Calculated properties

DFT-r2SCAN predicts that Ag2ZnInS4 (space group No. 82) has a mean Bader charge (Ag) of 0.48 e, a mean Bader charge (Zn) of 0.96 e, a mean Bader charge (In) of 1.34 e and a mean Bader charge (S) of -0.81 e. r2SCAN+rVV10 gives CdGaSbS (space group No. 160) a volume of 26.8 Å³/atom. DFT-r2SCAN gives Gd3RhAu2In3 (space group No. 189) a magnetic moment of 0.00 μB/atom. DFT-r2SCAN gives BeTl2GeSb4 (space group No. 82) a bulk modulus of 45 GPa. DFT-r2SCAN gives a vanadium atom occupying a hafnium site in amorphous hafnium-oxygen (33.3 at.% Hf and 66.7 at.% O) (site average) (remark: the same calculation in HSE06 failed its lab check; a learned potential made the glass) a transition level above valence band (+1/0) of 1.53 eV, a transition level above valence band (0/-1) of 2.29 eV and a transition level above valence band (-1/-2) of 3.62 eV. DFT-r2SCAN predicts that Y2HfO5 (space group No. 63) (at 300 kelvin) has a lattice thermal conductivity of 10 W/(m K), an isotopically pure lattice thermal conductivity of 10 W/(m K), a lattice thermal conductivity in 100 nm grains of 6.1 W/(m K), a lattice thermal diffusivity of 4.8 mm²/s, an isochoric heat capacity of 2.11 MJ/(m³ K) and a heat capacity weighted anharmonic linewidth percent of frequency of 1.7. DFT-r2SCAN gives K4P2S6·4H2O (space group No. 14) an isochoric specific heat at 298 K of 0.854 J/(g K). r2SCAN and r2SCAN+rVV10 gives MgTe (space group No. 160) (remark: signs depend on the cell's orientation) a Pockels coefficient (r33) of -0.93 pm/V, a Pockels coefficient (r51) of 0.63 pm/V, a Pockels coefficient (r13) of 0.61 pm/V and a Pockels coefficient (r22) of -0.36 pm/V. DFT-PBEsol predicts that LaRu2As2 (space group No. 139) has a formation energy of -0.78 eV/atom. DSH predicts that Ba5P4 (space group No. 64) has a calculated widest gap near the Fermi level of 1.720 eV and a calculated gap between filled and empty levels of 1.720 eV. DFT-r2SCAN gives Rh5Co (space group No. 123) (under an applied pressure of 6 GPa) (remark: doubtful) a magnetic moment of 0.00 μB/atom. r2SCAN+U predicts that Na2UTaO6 (space group P4mm) has an electrons per atom (filled shells, O 2p) of 4.8 and a band centre from the valence band top (filled shells, O 2p) of -3.07 eV.